Within HSE, Zn4Ir3 (R-3m, rhombohedral) is found to have a volume of the unit cell (hexagonal axes) of 313.9 Å³ and a number of atoms in the cell of 21.

CePa2O7 (R-3m) was studied in r²SCAN, where its cell volume V (hexagonal axes, 30 atoms) equals 405.9 Å³.

W3HfS8 (P-6m2) was studied in GFN1-xTB (tight binding), where its unit cell volume equals 217.0 Å³, its number of formula units Z equals 1 and its volume per atom equals 18.09 Å³.

Cd3SSe2 (Cc, monoclinic) was studied in GGA-PBEsol, where its cell volume V (Z = 4) equals 646.1 Å³.

PbFeO4B (Pnma, orthorhombic) was studied in vdW-DF-cx, where its volume of the conventional unit cell equals 338.5 Å³ and its number of atoms in the cell equals 28.

Within r²SCAN, Mo6NaSe8 (R-3, rhombohedral) is found to have a unit cell volume (hexagonal axes) of 964.4 Å³, a number of formula units Z of 3 and a volume per atom of 21.43 Å³.

Within LDA+U, InCu2ScO4 (P-3m1, trigonal) is found to have a cell volume of 102.4 Å³, a number of atoms in the cell of 8 and a volume per atom of 12.81 Å³.

Within r²SCAN, 2H-silicon carbide (P63mc, hexagonal) is found to have a conventional cell volume (Z = 2) of 41.54 Å³.

B2 AuZn (Pm-3m) was studied in GGA-PBEsol, where its volume of the conventional unit cell (2 atoms) equals 30.50 Å³.

Within r²SCAN, CrPtCuO6 (P-31c, trigonal) is found to have a unit-cell volume (18 atoms) of 179.8 Å³.

Within r²SCAN, Cs2FeSe2 (Ibam) is found to have a unit-cell volume of 712.6 Å³ and a number of formula units Z of 4.

Within GGA-PBEsol, Ga2Ni2PtIrTi2 (P-4m2, tetragonal) is found to have a unit cell volume of 108.5 Å³ and a number of atoms in the cell of 8.

GaBP2 (P3m1, trigonal) was studied in GGA-PBE, where its conventional cell volume equals 65.10 Å³ and its number of formula units Z equals 1.

Within DFT-LDA, Al3NbTi2 (Cmmm, orthorhombic) is found to have a cell volume (Z = 2) of 186.0 Å³.

Sr4SiGeO8 (F222, orthorhombic) was studied in HSE, where its conventional cell volume equals 874.0 Å³ and its number of formula units Z equals 4.

Within optB88-vdW, ZnBaSi (P-6m2, hexagonal) is found to have a volume of the conventional unit cell of 80.32 Å³, a number of formula units Z of 1 and a volume per atom of 26.77 Å³.

Within r2SCAN+rVV10, MgIn2Se4 (R-3m) is found to have a unit cell volume (hexagonal axes) of 567.0 Å³, a number of atoms in the cell of 21 and a volume per atom of 27.00 Å³.

Within r²SCAN, BaMgC4 (Cmmm) is found to have a conventional cell volume of 235.9 Å³, a number of atoms in the cell of 12 and a volume per atom of 19.65 Å³.

hexagonal Na3P (P63/mmc) was studied in r2SCAN+rVV10, where its cell volume (8 atoms) equals 181.4 Å³ and its volume per atom equals 22.67 Å³.

Within r2SCAN+rVV10, zinc aluminum selenide (P-42m, tetragonal) is found to have a unit cell volume of 164.9 Å³ and a number of formula units Z of 1.

Within GGA-PBEsol, GaRh2V (Fm-3m, cubic) is found to have a volume of the unit cell of 215.6 Å³ and a number of formula units Z of 4.

Within GGA-PBEsol, nickeline (nickel arsenide) is found to have a unit cell volume of 56.60 Å³ and a number of formula units Z of 2.

SnPd8Ge (C2/m, monoclinic) was studied in r²SCAN, where its cell volume V equals 333.0 Å³, its number of atoms in the cell equals 20 and its volume per atom equals 16.65 Å³.

Cr2Sr3O5Br2 (I4/mmm, tetragonal) was studied in GGA-PBEsol, where its conventional cell volume equals 390.2 Å³ and its number of formula units Z equals 2.

Al3Cd2Ag4 (R3m, rhombohedral) was studied in r²SCAN, where its unit cell volume (hexagonal axes) equals 470.6 Å³ and its number of formula units Z equals 3.

CaLa2Pt2 (P4/mbm) was studied in MACE-MPA-0 (machine-learned potential), where its volume of the conventional unit cell (Z = 2) equals 266.7 Å³ and its volume per atom equals 26.67 Å³.

Within r²SCAN, AlLa6Te2 (P-62m, hexagonal) is found to have a unit-cell volume (Z = 1) of 292.9 Å³.

Mg3SbN (P63/mmc, hexagonal) was studied in r²SCAN, where its cell volume V (Z = 2) equals 178.4 Å³.

Within r2SCAN+rVV10, MnNiSe2 (R3m, rhombohedral) is found to have a unit cell volume (hexagonal axes, 12 atoms) of 258.0 Å³.

Within r²SCAN, hcp lutetium is found to have a volume of the conventional unit cell of 57.98 Å³ and a number of atoms in the cell of 2.

Within r²SCAN, Pb2SrS3 (P-3m1) is found to have a unit cell volume of 162.6 Å³, a number of formula units Z of 1 and a volume per atom of 27.10 Å³.

Within GGA-PBE, In3PSb2 (I-4m2) is found to have a conventional cell volume of 395.1 Å³ and a number of atoms in the cell of 12.